Calculated properties

PBE0 gives a pair made of H in an interstitial position and a Mg-for-Hf substitution in monoclinic hafnium(IV) oxide [P2_1/c] a (-1/-3) thermodynamic transition level above the valence band edge of 5.11 eV.

diffusion Monte Carlo on cohesion (with LDA's fixed nodes, against r²SCAN) gives Cs4SiTe4 [P-43m] a DMC correction to the cohesive energy of 0.11 eV per atom.

HSE06+SOC predicts that bismuth disulfide [C2/m] has an intrinsic carrier density at 600 K of 4.3e+14 cm^-3 and an intrinsic carrier density at 900 K of 6e+16 cm^-3.

r2SCAN predicts that La2WO6 [P2/c] has a C46 of -1.2 GPa.